First-principles data

K3OBr (Pm-3m) was studied in r2SCAN+rVV10 and r2SCAN, where its electron Fröhlich coupling constant equals 4.00, its binding energy of the electron polaron equals 114 meV, its conduction-band polaron mass equals 0.97 mₑ, its Fröhlich polaron coupling constant for holes equals 8.94 and its averaged LO-phonon energy E_LO equals 27 meV.

BaCa2(CO3)2F2 (Cmcm, no. 63) was studied in r2SCAN meta-GGA, where its electron Fröhlich coupling constant equals 6.23, its Fröhlich polaron coupling constant for holes equals 10.9 and its averaged LO-phonon energy E_LO equals 46 meV.

Hf2O(AsO4)2 (C2/m, no. 12) was studied in r2SCAN meta-GGA, where its electron Fröhlich coupling constant equals 2.27, its binding energy of the electron polaron equals 161 meV, its conduction-band polaron mass equals 0.95 mₑ, its Fröhlich polaron coupling constant for holes equals 6.14 and its averaged LO-phonon energy E_LO equals 69 meV.

Within r2SCAN+rVV10 and r2SCAN, SiH (P-3m1, no. 164) is found to have an electron Fröhlich coupling constant of 0.126, a binding energy of the electron polaron of 9.2 meV, a conduction-band polaron mass of 0.32 mₑ, a Fröhlich polaron coupling constant for holes of 0.134 and a polaron binding energy E_p (holes) of 10 meV.

barium tellurite (P2_1/m, no. 11) was studied in r2SCAN meta-GGA, where its electron Fröhlich coupling constant equals 6.93, its Fröhlich polaron coupling constant for holes equals 6.94 and its averaged LO-phonon energy E_LO equals 32 meV.

Within r2SCAN meta-GGA, SrMg2CrN4 (Pmn21) is found to have an electron Fröhlich coupling constant of 2.66, a binding energy of the electron polaron of 191 meV, a conduction-band polaron mass of 5.8 mₑ, a Fröhlich polaron coupling constant for holes of 2.06, a polaron binding energy E_p (holes) of 148 meV and a m* (hole polaron) of 3.1 mₑ.

Within r2SCAN+rVV10 and r2SCAN, AuBrF6 (P2_1, no. 4) is found to have an electron Fröhlich coupling constant of 6.77, a Fröhlich polaron coupling constant for holes of 5.85 and an averaged LO-phonon energy E_LO of 38 meV.

Within r2SCAN+rVV10 and r2SCAN, spinel Lu2CdSe4 is found to have an electron Fröhlich coupling constant of 0.818, a binding energy of the electron polaron of 20 meV, a conduction-band polaron mass of 0.22 mₑ, a Fröhlich polaron coupling constant for holes of 1.55, a polaron binding energy E_p (holes) of 38 meV and a m* (hole polaron) of 1.1 mₑ.

Within r2SCAN meta-GGA, Bi2Mo3O12 (P21/c) is found to have an electron Fröhlich coupling constant of 5.04, a binding energy of the electron polaron of 266 meV, a Fröhlich polaron coupling constant for holes of 3.75, a polaron binding energy E_p (holes) of 193 meV and an averaged LO-phonon energy E_LO of 49 meV.

Within r2SCAN meta-GGA, BiMgO2F (P4mm) is found to have an electron Fröhlich coupling constant of 2.24, a binding energy of the electron polaron of 111 meV, a conduction-band polaron mass of 0.59 mₑ, a Fröhlich polaron coupling constant for holes of 5.80 and an averaged LO-phonon energy E_LO of 48 meV.

Within r2SCAN meta-GGA, rhombohedral boron carbide (R-3m, no. 166) is found to have an electron Fröhlich coupling constant of 0.148, a binding energy of the electron polaron of 18 meV, a Fröhlich polaron coupling constant for holes of 0.135 and a polaron binding energy E_p (holes) of 16 meV.

zinc indium sulfide (R3m, no. 160) was studied in r2SCAN+rVV10 and r2SCAN, where its electron Fröhlich coupling constant equals 0.528, its binding energy of the electron polaron equals 17 meV and its conduction-band polaron mass equals 0.18 mₑ.